Simulation summary

| Crystal | Space group | Case | Theory | Remark | Result |
|---|---|---|---|---|---|
| MnW2B2 | P4/mbm, tetragonal | - | r²SCAN | - | current spin polarization (I_maj − I_min)/(I_maj + I_min) 0.00 %; minimum plasma frequency over all directions 3.66 eV; plasma frequency maximized over polarization directions 4.28 eV; electron mean free path–resistivity product λρ_0 15.3 10⁻¹⁶ Ω m²; resistivity–mean free path product along the most favorable axis 14.3 10⁻¹⁶ Ω m²; highest ρλ among the transport axes 17.6 10⁻¹⁶ Ω m² |
| NbSbO4 | Pna21 | at 300 K | r²SCAN | - | cutoff frequency for 50% of the phonon heat transport 55 cm^-1; cutoff frequency for 90% of the phonon heat transport 282 cm^-1 |
| Sb2S3 | C2/m | holes | r²SCAN with spin–orbit coupling | The undoped crystal's own electrons and holes change the coefficient by 10 μV/K or more up to 10¹⁸ per cm³ at 900 K, and the second set's often at heavier doping and lower temperature too. Those values hang on the gap, and on giving electrons and holes the same relaxation time. r2SCAN usually makes a gap too narrow. HSE06 gives these bands a gap of 1.69 eV | absolute Seebeck coefficient S(T = 900 K) at doping level N = 1e+18 cm⁻³ 729 μV/K; absolute Seebeck coefficient S(T = 900 K) at doping level N = 1e+19 cm⁻³ 550 μV/K; absolute Seebeck coefficient S(T = 900 K) at doping level N = 1e+20 cm⁻³ 352 μV/K; absolute Seebeck coefficient S(T = 900 K) at doping level N = 1e+21 cm⁻³ 152 μV/K |
| NaAgSrBr4 | Imma | - | r²SCAN+rVV10 | - | c-axis hole effective mass 1.5 m_0; m_h* along b 3.3 m_0; effective mass of holes in the a direction 3.8 m_0 |